Computed values

Li2YScSe3S in No. 6 | PBEsol | volume of the unit cell 163.2 Å³ | number of atoms in the cell 8 | volume per atom 20.40 Å³
potassium tantalum niobium oxide K2TaNbO6 in No. 38 | PBEsol | unit cell volume 254.7 Å³ | number of formula units Z 2
1T-HfS2 in No. 164 | vdW-DF2 | unit cell volume (Z = 1) 73.18 Å³
Ti2VO4 in Imma | r2SCAN | cell volume V 307.4 Å³ | number of atoms in the cell 28